Formula & Symmetry & System & Theory & Remark & Result \\
\hline
Bi2MgO4 & C2/m & interstitial Mg (Mg_i), under the most favorable growth conditions for the defect & r2SCAN with HSE06 band edges & further charges may be stable & formation energy at the VBM for charge state +2 -1.34 eV; formation energy at the VBM for charge state +1 1.35 eV; formation energy at the VBM for charge state 0 4.44 eV \\
Ag2CaSe4Si & I222 & Si-site P (P_Si), under the most favorable growth conditions for the defect & r2SCAN+rVV10 with HSE06 band edges & - & formation energy at the VBM for charge state +1 1.07 eV; formation energy at the VBM for charge state 0 1.35 eV; formation energy at the VBM for charge state -1 1.38 eV \\
Ga3Ru & P42/mnm & Ga vacancy (V_Ga), 4c site at fractional coordinates (0, 0.5, 0), growth optimized for forming this defect & r2SCAN with HSE06 band edges & - & formation energy at the VBM for charge state -3 3.87 eV \\
Sr2Bi2O2S3 & C2/m & F on O's site, in the growth that favours it most & r2SCAN with HSE06 band edges & - & formation energy at the VBM for charge state +1 -0.52 eV; formation energy at the VBM for charge state 0 1.04 eV; formation energy at the VBM for charge state -1 2.89 eV \\
Al2SbAs & P-4m2 & Al vacancy, in the growth that favours it most & r2SCAN+rVV10 with HSE06 band edges & further charges may be stable & formation energy at the VBM for charge state +1 2.47 eV; formation energy at the VBM for charge state 0 2.58 eV; formation energy at the VBM for charge state -1 2.95 eV; formation energy at the VBM for charge state -2 3.93 eV; formation energy at the VBM for charge state -3 5.40 eV \\
GeS2 & P42/nmc & Sb on Ge's site, in the growth that favours it most & r2SCAN+rVV10 with HSE06 band edges & - & formation energy at the VBM for charge state +1 0.24 eV; formation energy at the VBM for charge state 0 1.36 eV; formation energy at the VBM for charge state -1 2.72 eV \\
CuAlTeS & Cc & Te on S's site, in the growth that favours it most & r2SCAN with HSE06 band edges & - & formation energy at the VBM for charge state +1 0.44 eV; formation energy at the VBM for charge state 0 0.14 eV; formation energy at the VBM for charge state -1 2.82 eV; formation energy at the VBM for charge state -2 5.00 eV \\
AsLaSeSr & R3m & As antisite on the Se site (As_Se), under the most favorable growth conditions for the defect & r2SCAN+rVV10 with HSE06 band edges & - & formation energy at the VBM for charge state 0 0.60 eV; formation energy at the VBM for charge state -1 0.63 eV \\
As2Mg & I4122 & As-site N (N_As), under the most favorable growth conditions for the defect & r2SCAN with HSE06 band edges & - & formation energy at the VBM for charge state 0 2.21 eV; formation energy at the VBM for charge state -1 4.18 eV; formation energy at the VBM for charge state -2 5.47 eV \\
K3Zn2F7 & I4/mmm & K on Zn's site, in the growth that favours it most & r2SCAN with HSE06 band edges & further charges may be stable & formation energy at the VBM for charge state 0 2.03 eV; formation energy at the VBM for charge state -1 3.80 eV \\
Rb2Bi2(SeO3)3F2 & Cm & Rb on Bi's site, site 2a at 0.71 0 0.18, in the growth that favours it most & r2SCAN with HSE06 band edges & further charges may be stable & formation energy at the VBM for charge state -1 2.95 eV; formation energy at the VBM for charge state -2 4.29 eV \\
defect chalcopyrite Al2HgSe4 & I-4 & Se antisite on the Al site (Se_Al), Wyckoff site 2b, x = 0, y = 0, z = 0.5, growth conditions minimizing the defect formation energy & r2SCAN with HSE06 band edges & further charges may be stable & formation energy at the VBM for charge state +1 0.40 eV; formation energy at the VBM for charge state 0 1.63 eV; formation energy at the VBM for charge state -1 3.25 eV; formation energy at the VBM for charge state -2 5.84 eV; formation energy at the VBM for charge state -3 8.40 eV \\
chalcopyrite copper gallium telluride & I-42d & Te-site N (N_Te), under the most favorable growth conditions for the defect & r2SCAN+rVV10 with HSE06 band edges & - & formation energy at the VBM for charge state 0 2.67 eV; formation energy at the VBM for charge state -1 2.69 eV \\
AuCa2Sb & Fm-3m & Sb-site As (As_Sb), under the most favorable growth conditions for the defect & r2SCAN+rVV10 with HSE06 band edges & - & formation energy at the VBM for charge state 0 -0.01 eV \\
molybdenum sulfide selenide & P-6m2 & Mo vacancy (V_Mo), Wyckoff 1d, x = 1/3, y = 2/3, z = 0.5, chemical potentials most favourable to this defect & r2SCAN+rVV10 with HSE06 band edges & - & formation energy at the VBM for charge state +2 3.87 eV; formation energy at the VBM for charge state +1 3.29 eV; formation energy at the VBM for charge state 0 3.58 eV; formation energy at the VBM for charge state -1 4.37 eV; formation energy at the VBM for charge state -2 5.53 eV \\
polar orthorhombic hafnium dioxide & Pca21 & Ni interstitial (Ni_i), under the most favorable growth conditions for the defect & r2SCAN with HSE06 band edges & further charges may be stable & formation energy at the VBM for charge state +4 -4.18 eV; formation energy at the VBM for charge state +3 -3.52 eV; formation energy at the VBM for charge state +2 -2.45 eV; formation energy at the VBM for charge state 0 4.08 eV; formation energy at the VBM for charge state -1 9.25 eV \\